Simulation summary

- KLaTi2O6 [Imm2]: DFT (PBEsol) volume of the conventional unit cell (20 atoms) 235.0 Å³
- TiIrZnAl [F-43m]: r²SCAN+D3(BJ)-ATM unit cell volume 227.0 Å³, number of atoms in the cell 16
- Mg12LuMn4Al12 [I-42m]: DFT (PBE) volume of the unit cell 1082 Å³, number of atoms in the cell 58
- La2Ni4IrSn3 [P-4m2]: r2SCAN meta-GGA volume of the unit cell (Z = 1) 194.7 Å³, volume per atom 19.47 Å³
- AgHgAl2O4 [P-6m2]: r2SCAN meta-GGA unit cell volume 92.80 Å³, number of atoms in the cell 8
- WSeTe [P-3m1]: rev-vdW-DF2 cell volume V 137.8 Å³, number of formula units Z 2
- Ti3TaS6 [R-3]: r2SCAN meta-GGA unit cell volume (hexagonal axes, 30 atoms) 531.9 Å³
- SrSbO3 [P21/c]: r2SCAN meta-GGA unit cell volume 286.2 Å³, number of atoms in the cell 20